DFT results

monoclinic Cu6Sn5(100) contact on cubic NaBr(110) by r2SCAN+rVV10 with HSE06 band edges (remark: this method failed a lab check: a barrier's change between two metals on one substrate) -> electron injection barrier 1.94 eV, hole injection barrier 3.39 eV
HfTe2/1L ZrSe2 contact by r2SCAN+rVV10 with HSE06 band edges (remark: this method failed a lab check: a barrier's change between two contacts, against spectra) -> electron injection barrier 0.241 eV, hole injection barrier 0.801 eV
orthorhombic TiSi(001) contact on tetragonal HgCdTe2(100) [zincblende (110)] by r2SCAN+rVV10 with HSE06 band edges (remark: this method failed a lab check: a barrier's change between two metals on one substrate) -> electron injection barrier -0.39 eV, hole injection barrier 0.83 eV
W(110)/1L SnO contact by r2SCAN+rVV10 with HSE06 band edges (remark: the sheet didn't stay whole; this method failed a lab check: a barrier's change between two contacts, against spectra) -> electron injection barrier 1.79 eV, hole injection barrier 2.20 eV
Rh(111) on Al2O3(11−20) (corundum structure) by r2SCAN+rVV10 with HSE06 band edges -> electron injection barrier 4.01 eV
PtTe on β-Ga2O3(001) by r2SCAN with HSE06 band edges (remark: this method failed its lab check) -> electron injection barrier 1.44 eV, hole injection barrier 2.75 eV
Fm-3m TiC(100) on I41/a HfGeO4(001) by r2SCAN+rVV10 with HSE06 band edges (remark: this method failed a lab check: a barrier's change between two metals on one substrate) -> electron injection barrier 2.29 eV, hole injection barrier 3.96 eV
YCu5 in contact with Si(100) by r2SCAN with HSE06 band edges (remark: this method failed its lab check) -> electron injection barrier 0.24 eV, hole injection barrier 0.88 eV
P63/mmc Ru(10-11) on 4H SiC(11-20) by r2SCAN+rVV10 with HSE06 band edges (remark: this method failed a lab check: a barrier's change between two metals on one substrate) -> electron injection barrier 1.39 eV, hole injection barrier 1.75 eV
ScGa in contact with AlGaAs2(001) by r2SCAN with HSE06 band edges (remark: this method failed its lab check) -> electron injection barrier 0.78 eV, hole injection barrier 0.96 eV
Yb in contact with Si(111) by r2SCAN with HSE06 band edges -> electron injection barrier 0.33 eV, hole injection barrier 0.79 eV; vs measured: Yb on Si (amorphous, a-Si:H): Schottky barrier for holes 0.98 eV (film, hydrogenated amorphous Si, p-type, no intentional insulating layer, dark I-V)
PdSn on GaN(000-1) by r2SCAN with HSE06 band edges (remark: this method failed its lab check) -> electron injection barrier 1.68 eV, hole injection barrier 1.47 eV
cubic LaTe(100) contact on tetragonal K2MgH4(001) by r2SCAN+rVV10 with HSE06 band edges (remark: this method failed a lab check: a barrier's change between two metals on one substrate) -> electron injection barrier 1.97 eV, hole injection barrier 2.64 eV
cubic Al(111) contact on tetragonal Li2CN2(101), lattice match 2 by r2SCAN+rVV10 with HSE06 band edges (remark: this method failed a lab check: a barrier's change between two metals on one substrate) -> electron injection barrier 2.01 eV, hole injection barrier 2.91 eV
Fm-3m TiC(100) on P4/nmm BaZrN2(001) by r2SCAN+rVV10 with HSE06 band edges (remark: this method failed a lab check: a barrier's change between two metals on one substrate) -> electron injection barrier 0.10 eV, hole injection barrier 1.88 eV
P63/mmc Pm(0001) on F-43m AlP(110) by r2SCAN+rVV10 with HSE06 band edges (remark: this method failed a lab check: a barrier's change between two metals on one substrate; 4f levels left out) -> electron injection barrier 0.66 eV, hole injection barrier 1.61 eV
PtGe in contact with InGaAs2(001) by r2SCAN with HSE06 band edges (remark: this method failed a lab check: a barrier's change between two contacts on one III–V crystal; this method failed a lab check: a barrier's change between two nitrides or other such compounds on Si or Ge) -> electron injection barrier 0.12 eV, hole injection barrier 0.40 eV
Cu3Au(111)/NaTaO3(120) by r2SCAN+rVV10 with HSE06 band edges -> electron injection barrier 0.25 eV
P63/mmc Ru2B3(10-11) on I-42m Cu2HgSiTe4(001) by r2SCAN+rVV10 with HSE06 band edges (remark: this method failed a lab check: a barrier's change between two metals on one substrate) -> electron injection barrier 0.34 eV, hole injection barrier 0.36 eV
ScGe in contact with CdS(000-1) by r2SCAN with HSE06 band edges (remark: this method failed its lab check) -> electron injection barrier 0.47 eV, hole injection barrier 1.69 eV
Pm-3m FeRh(110) on Pm-3m ScF3(110) by r2SCAN+rVV10 with HSE06 band edges (remark: this method failed a lab check: a barrier's change between two metals on one substrate) -> electron injection barrier 2.86 eV, hole injection barrier 5.93 eV
hexagonal C(0001) contact on orthorhombic BaGeO3(001) by r2SCAN+rVV10 with HSE06 band edges (remark: this method failed a lab check: a barrier's change between two metals on one substrate) -> electron injection barrier 3.34 eV, hole injection barrier 2.16 eV
cubic LaSb(100) contact on rhombohedral BaSnF6(10-10) by r2SCAN+rVV10 with HSE06 band edges (remark: this method failed a lab check: a barrier's change between two metals on one substrate) -> electron injection barrier 1.71 eV, hole injection barrier 6.04 eV
Pm-3m YbHg(110) on P-4m2 InGaSb2(112) [zincblende (110)] by r2SCAN+rVV10 with HSE06 band edges (remark: this method failed a lab check: a barrier's change between two metals on one substrate) -> electron injection barrier 0.06 eV, hole injection barrier 0.05 eV